| Crystal | Space group | Functional | Result |
|---|---|---|---|
| Cu3Zn | Imm2 | r2SCAN | interband ε2 (0.5 eV) 31; interband ε2 (0.75 eV) 26; interband ε2 (1 eV) 21; interband ε2 (1.25 eV) 28; interband ε2 (1.5 eV) 21; interband ε2 (2 eV) 8.7 |
| Sc3Al4 | Immm | r2SCAN | interband ε2 (3 eV) 12; interband ε2 (5 eV) 9.4 |
| HfAu3 | Pmmn | r2SCAN | interband ε2 (0.5 eV) 40; interband ε2 (0.75 eV) 34; interband ε2 (1 eV) 22; interband ε2 (1.25 eV) 24; interband ε2 (1.5 eV) 21; interband ε2 (2 eV) 15 |
| Ca2AgAu3Al4 | P-4m2 | r2SCAN | interband ε2 (3 eV) 5.8; interband ε2 (5 eV) 5.7 |
| MoZn2Al | P4/mmm | r2SCAN | interband ε2 (0.5 eV) 26; interband ε2 (0.75 eV) 36; interband ε2 (1 eV) 19; interband ε2 (1.25 eV) 13; interband ε2 (1.5 eV) 12; interband ε2 (2 eV) 12 |
| BaCuGa6 | P4/mmm | r2SCAN | interband ε2 (0.5 eV) 97; interband ε2 (0.75 eV) 37; interband ε2 (1 eV) 32; interband ε2 (1.25 eV) 33; interband ε2 (1.5 eV) 23; interband ε2 (2 eV) 20 |
| V2MoFe | P4/mmm | r2SCAN | interband ε2 (0.5 eV) 52; interband ε2 (0.75 eV) 48; interband ε2 (1 eV) 43; interband ε2 (1.25 eV) 33; interband ε2 (1.5 eV) 29; interband ε2 (2 eV) 33 |
| La3YSn12 | P4/mmm | r2SCAN | interband ε2 (3 eV) 12; interband ε2 (5 eV) 6.7 |
| BaAu2In | P6_3/mmc | r2SCAN | interband ε2 (0.5 eV) 50; interband ε2 (0.75 eV) 32; interband ε2 (1 eV) 17; interband ε2 (1.25 eV) 10; interband ε2 (1.5 eV) 9.3; interband ε2 (2 eV) 8.6 |
| RbGa2Bi2 | I4/mmm | r2SCAN+rVV10 | interband ε2 (0.5 eV) 0.97; interband ε2 (0.75 eV) 1.5; interband ε2 (1 eV) 2.4; interband ε2 (1.25 eV) 3.9; interband ε2 (1.5 eV) 9.3; interband ε2 (2 eV) 13 |
| Ca3Au4Al7 | C2/m | r2SCAN | interband ε2 (0.5 eV) 68; interband ε2 (0.75 eV) 70; interband ε2 (1 eV) 56; interband ε2 (1.25 eV) 41; interband ε2 (1.5 eV) 30; interband ε2 (2 eV) 20 |
| SrCaZn | I4mm | r2SCAN | interband ε2 (3 eV) 3.0; interband ε2 (5 eV) 3.6 |
| GeS | Pmma | r2SCAN+rVV10 | interband ε2 (3 eV) 1.3; interband ε2 (5 eV) 11 |
| RhAu2Zn8 | C2/m | r2SCAN | interband ε2 (3 eV) 12; interband ε2 (5 eV) 5.1 |
| Zr4BS3 | Cmmm | r2SCAN | interband ε2 (3 eV) 8.6; interband ε2 (5 eV) 9.1 |
| BaIn6Sn2 | P4/mmm | r2SCAN | interband ε2 (3 eV) 11; interband ε2 (5 eV) 2.2 |